{"formula": "monoclinic RbKAs2O6", "sg": "#15", "xc": "DFT-r2SCAN", "electron effective mass m* [m₀]": 0.58}
{"formula": "ZnGaAlTe3Se", "sg": "P1", "xc": "r²SCAN+rVV10", "electron effective mass m* [m₀]": 0.44}
{"formula": "monoclinic Ca3Ce2HfN6", "sg": "#12", "xc": "DFT-r2SCAN", "electron effective mass m* [m₀]": 8.40}
{"formula": "monoclinic K4NaLiB2P4", "sg": "#8", "case": "under 3 GPa", "xc": "DFT-PBEsol", "electron effective mass m* [m₀]": 0.89}
{"formula": "NaAuCl4", "sg": "C2/c", "xc": "DFT-r2SCAN", "electron effective mass m* [m₀]": 1.41}
{"formula": "tetragonal CuMg30CrO32", "sg": "#123", "xc": "r²SCAN+U", "electron effective mass m* [m₀]": 44.00}
{"formula": "orthorhombic Fr3VCl6·4H2O", "sg": "#71", "xc": "r²SCAN+U", "electron effective mass m* [m₀]": 22.00}
{"formula": "orthorhombic Ba3Br5Cl", "sg": "#38", "xc": "optB88-vdW", "electron effective mass m* [m₀]": 0.49}
{"formula": "orthorhombic indium monosulfide", "sg": "#58", "case": "uniaxial strain ε = -3% along [100]", "experiment": "unstrained InS (orthorhombic, Pnnm): electron mass = 0.4 m_e", "xc": "GLLB-SC", "electron effective mass m* [m₀]": 0.42}
{"formula": "rhombohedral K5H4Br", "sg": "#166", "xc": "r²SCAN+rVV10", "electron effective mass m* [m₀]": 0.66}
{"formula": "monoclinic NaAlSnTe2Se2", "sg": "#5", "xc": "DFT-r2SCAN", "electron effective mass m* [m₀]": 0.60}
{"formula": "NaAg2ICl8", "sg": "P2/m", "xc": "r²SCAN+rVV10", "electron effective mass m* [m₀]": 8.00}
{"formula": "triclinic GaSe2", "sg": "#2", "case": "2D sheet, number of layers: 1", "xc": "rVV10", "electron effective mass m* [m₀]": 0.32}
{"formula": "orthorhombic Ba3TiAs4", "sg": "#62", "xc": "r²SCAN+rVV10", "electron effective mass m* [m₀]": 1.00}
{"formula": "Na2MnSi2O6", "sg": "Pnnm", "xc": "r²SCAN+U", "electron effective mass m* [m₀]": 0.46}
{"formula": "Ti2N2O", "sg": "Cmc21", "xc": "GAM", "electron effective mass m* [m₀]": 1.00}
{"formula": "Ag2MgO4", "sg": "I41/a", "xc": "DFT-r2SCAN", "electron effective mass m* [m₀]": 2.00}
{"formula": "monoclinic RbNaV2O6", "sg": "#15", "xc": "DFT-r2SCAN", "electron effective mass m* [m₀]": 11.00}
{"formula": "NaLa2AlS5", "sg": "Cmc21", "xc": "DFT-r2SCAN", "electron effective mass m* [m₀]": 0.79}
{"formula": "tetragonal Cs2ZrIBr5", "sg": "#107", "xc": "r²SCAN+rVV10", "electron effective mass m* [m₀]": 1.80}
{"formula": "gamma-magnesium hydride", "case": "uniaxial strain ε = +1.6% along [010]", "xc": "TM", "electron effective mass m* [m₀]": 0.55}
{"formula": "hexagonal SrCaNI", "sg": "#187", "xc": "TASK", "electron effective mass m* [m₀]": 0.68}
{"formula": "TlCuCoCl5", "sg": "P1", "xc": "r²SCAN+U+rVV10", "electron effective mass m* [m₀]": 43.00}
{"formula": "orthorhombic Ga2SeTe2", "sg": "#44", "case": "uniaxial strain ε = +1.5% along [100]", "xc": "DFT-r2SCAN", "electron effective mass m* [m₀]": 0.16}
{"formula": "monoclinic HfSSe", "sg": "#12", "xc": "DFT (LDA)", "electron effective mass m* [m₀]": 0.51}
{"formula": "triclinic Cd2Mg3ZnO6", "sg": "#1", "xc": "DFT-r2SCAN", "electron effective mass m* [m₀]": 0.28}
{"formula": "Mn4OF8", "sg": "Cc", "xc": "r²SCAN+U", "electron effective mass m* [m₀]": 9.10}
{"formula": "triclinic C6Al2Cl10N2S4", "sg": "#2", "xc": "rVV10", "remark": "doubtful", "electron effective mass m* [m₀]": 1.82}
{"formula": "rhombohedral Fe3TiSn2(PO4)6", "sg": "#146", "xc": "r²SCAN+U", "electron effective mass m* [m₀]": 29.00}
{"formula": "monoclinic MgZn2CdTe4", "sg": "#6", "xc": "GLLB-SC", "electron effective mass m* [m₀]": 0.12}
{"formula": "cubic potassium tantalate", "experiment": "electron mass = 0.8 m_e (perovskite, density-of-states, Seebeck coefficient)", "xc": "rev-vdW-DF2", "electron effective mass m* [m₀]": 0.39}
{"formula": "trigonal Be4CdZn3Se8", "sg": "#156", "xc": "PBEsol+D3(BJ)", "electron effective mass m* [m₀]": 0.15}